Calculated properties

HSE predicts that the P_{Si} defect in non-crystalline Si33.33O66.67 (at.%) (mean over sites) (remark: this method missed its lab check; a learned potential made the glass; HSE06 spreads holes too much in silica; often inside a band) has a vertical level above valence band (charge 0 to -1) of 7.52 eV and a vertical level below conduction band (charge 0 to -1) of -0.03 eV. HSE gives C on O's site in amorphous Al2O3 (mean over sites) (remark: this method missed its lab check; a learned potential made the glass) a vertical level above valence band (charge +2 to +1) of 4.46 eV, a vertical level below conduction band (charge +2 to +1) of 0.96 eV, a vertical level above valence band (charge +1 to +2) of 0.93 eV, a vertical level below conduction band (charge +1 to +2) of 4.53 eV, a vertical level above valence band (charge -1 to 0) of 1.33 eV and a vertical level below conduction band (charge -1 to 0) of 4.13 eV. HSE gives the N_{O} defect in non-crystalline Al25Hf12.5O62.5 (at.%) (mean over sites) (remark: this method missed its lab check; a learned potential made the glass; often inside a band) a vertical level above valence band (charge 0 to +1) of -0.14 eV and a vertical level below conduction band (charge 0 to +1) of 5.86 eV. HSE predicts that the Ti_{Zr} defect in non-crystalline Zr18.18Al18.18O63.64 (at.%) (mean over sites) (remark: this method missed its lab check; a learned potential made the glass) has a vertical level above valence band (charge 0 to -1) of 4.74 eV, a vertical level below conduction band (charge 0 to -1) of 0.53 eV, a vertical level above valence band (charge -1 to 0) of 2.41 eV and a vertical level below conduction band (charge -1 to 0) of 2.86 eV. HSE gives the C_{O} defect in non-crystalline Hf33.33O66.67 (at.%) (mean over sites) (remark: this method missed its lab check; a learned potential made the glass) a vertical level above valence band (charge -1 to 0) of 1.41 eV, a vertical level below conduction band (charge -1 to 0) of 4.21 eV, a vertical level above valence band (charge -1 to -2) of 4.28 eV, a vertical level below conduction band (charge -1 to -2) of 1.34 eV, a vertical level above valence band (charge -2 to -1) of 2.17 eV and a vertical level below conduction band (charge -2 to -1) of 3.44 eV. HSE predicts that the P_{Al} defect in non-crystalline Al42.86N14.29O42.86 (at.%) (mean over sites) (remark: this method missed its lab check in oxides; a learned potential made the glass) has a vertical level above valence band (charge -1 to 0) of 2.18 eV and a vertical level below conduction band (charge -1 to 0) of 2.39 eV. HSE predicts that the Si_{O} defect in non-crystalline La20Al20O60 (at.%) (mean over sites) (remark: this method missed its lab check; a learned potential made the glass; only 3 of 6 sites gave a value) has a vertical level above valence band (charge +2 to +1) of 5.22 eV, a vertical level below conduction band (charge +2 to +1) of 0.06 eV, a vertical level above valence band (charge +1 to 0) of 4.50 eV and a vertical level below conduction band (charge +1 to 0) of 0.74 eV. HSE gives the O_{i} defect in non-crystalline Y40O60 (at.%) (mean over sites) (remark: this method missed its lab check; a learned potential made the glass; only 3 of 6 sites gave a value) a vertical level above valence band (charge +1 to 0) of 2.86 eV and a vertical level below conduction band (charge +1 to 0) of 2.29 eV.